DFT results

DFT-r2SCAN predicts that tetragonal HfCo2SiB (I4mm) has an incompressibility of 230 GPa. DFT-r2SCAN predicts that CaMg6Zn6 (Immm) has an incompressibility of 55 GPa. DFT-r2SCAN predicts that orthorhombic Hg(OH)F (mercury(II) hydroxide fluoride) (P212121) has an incompressibility of 45 GPa. r2SCAN+rVV10 predicts that tetragonal CsLiZn2Te3 (P42/mmc) has an incompressibility of 32 GPa. r2SCAN+rVV10 predicts that monoclinic C5H4MnN2O5 (P21) has an incompressibility of 27 GPa. DFT-r2SCAN predicts that tetragonal AgGa2 (P4/mmm) has an incompressibility of 73 GPa. PET-OMat-S (machine-learned potential) gives Li2SrGeSe4 (I-42m) an incompressibility of 34 GPa. DFT-r2SCAN gives trigonal Ni2In3 (P-3m1) an incompressibility of 110 GPa. DFT-r2SCAN predicts that orthorhombic LaAuO2 (Immm) has an incompressibility of 85 GPa. r2SCAN+rVV10 gives cubic PtGeTe (P213) an incompressibility of 127 GPa. DFT-PBEsol gives tetragonal Ta3Mo5 (I4/mmm) an incompressibility of 256 GPa. PET-OMAD-S (machine-learned potential) gives TaSiBi (P4/nmm) an incompressibility of 121 GPa. DFT-PBEsol predicts that monoclinic Ag7Pb3 (C2/m) has an incompressibility of 80 GPa. DFT-r2SCAN gives orthorhombic ordered PdSn0.5Ge0.5 (Pmn21) an incompressibility of 123 GPa. DFT-r2SCAN gives Ti6CN (P-31c) an incompressibility of 159 GPa. DFT-r2SCAN predicts that orthorhombic MgAlCrS4 (Imma) has an incompressibility of 88 GPa.